DFT results

## C2H2AgClN2S2 (P212121)
r²SCAN+rVV10 results
band gap pressure coefficient: -81.4 meV/GPa
calculated volume deformation potential of the band gap a_V: 1.56 eV
calculated slope of the minimum direct gap vs. ln(V/V_0): 0.17 eV
bulk modulus under hydrostatic loading: 19.2 GPa